Computed values

- ScFe6Ge6 in P6/mmm: r²SCAN E above hull 0.0 meV/atom, cohesive energy 4.46 eV/atom, N(EF) 0.41 per eV per atom, γ_band 12.7 mJ/(mol K²), volumetric mass density 7.53 g/cm^3
- LaRuAsN in P4/nmm: r²SCAN E above hull 0.0 meV/atom, cohesive energy 5.45 eV/atom, N(EF) 0.31 per eV per atom, γ_band 2.96 mJ/(mol K²), volumetric mass density 7.89 g/cm^3
- La-Rh-Sn compound La₆Rh₂Sn in C2/m: r²SCAN E above hull 90 meV/atom, cohesive energy 4.78 eV/atom, N(EF) 0.84 per eV per atom, γ_band 17.82 mJ/(mol K²), volumetric mass density 7.22 g/cm^3, formation energy E_f calculated with spin–orbit coupling (SOC) -0.587 eV/atom
- yttrium silver silicide Y₂Ag₂Si₃ in Cmcm: r²SCAN E above hull 0.0 meV/atom, cohesive energy 4.57 eV/atom, N(EF) 0.24 per eV per atom, γ_band 4.06 mJ/(mol K²), volumetric mass density 5.91 g/cm^3
- rubidium lanthanum protactinium selenide Rb₂LaPaSe₄ in P2/m: r2SCAN+rVV10 E above hull 29 meV/atom, cohesive energy 4.74 eV/atom, N(EF) 0.39 per eV per atom, γ_band 7.36 mJ/(mol K²), volumetric mass density 5.49 g/cm^3, formation energy E_f calculated with spin–orbit coupling (SOC) -1.794 eV/atom
- silver manganese oxide AgMn₃O₈ in C2/m: r2SCAN+U E above hull 238 meV/atom, N(EF) 0.16 per eV per atom, γ_band 4.6 mJ/(mol K²), volumetric mass density 4.44 g/cm^3
- Sr-Ag-Ga compound Sr₂Ag₁₂Ga₅ in R3̄m: r²SCAN E above hull 52 meV/atom, cohesive energy 2.90 eV/atom, N(EF) 0.26 per eV per atom, γ_band 11.8 mJ/(mol K²), volumetric mass density 8.20 g/cm^3
- LaNi2Au3 in Imm2: r²SCAN E above hull 93 meV/atom, cohesive energy 4.34 eV/atom, N(EF) 0.25 per eV per atom, γ_band 3.60 mJ/(mol K²), volumetric mass density 13.37 g/cm^3, formation energy E_f calculated with spin–orbit coupling (SOC) -0.436 eV/atom
- Ba-Pd-Au compound Ba₁₂PdAu₆ in R3̄: r²SCAN E above hull 21 meV/atom, cohesive energy 3.16 eV/atom, N(EF) 0.79 per eV per atom, γ_band 35.5 mJ/(mol K²), volumetric mass density 5.89 g/cm^3, formation energy E_f calculated with spin–orbit coupling (SOC) -0.572 eV/atom
- CrPd9Sn2 in P4/mmm: r²SCAN E above hull 20 meV/atom, cohesive energy 4.28 eV/atom, N(EF) 0.70 per eV per atom, γ_band 19.8 mJ/(mol K²), volumetric mass density 11.05 g/cm^3, formation energy E_f calculated with spin–orbit coupling (SOC) -0.363 eV/atom
- Ag-Au-Ga compound Ag₃Au₄Ga₂ in C2/m: r²SCAN E above hull 15 meV/atom, cohesive energy 3.23 eV/atom, N(EF) 0.26 per eV per atom, γ_band 5.58 mJ/(mol K²), volumetric mass density 13.44 g/cm^3, formation energy E_f calculated with spin–orbit coupling (SOC) -0.125 eV/atom
- CrSbSe₄ in C2/m: r2SCAN+rVV10 E above hull 18 meV/atom, cohesive energy 3.36 eV/atom, N(EF) 0.19 per eV per atom, γ_band 2.70 mJ/(mol K²), volumetric mass density 5.67 g/cm^3, formation energy E_f calculated with spin–orbit coupling (SOC) -0.467 eV/atom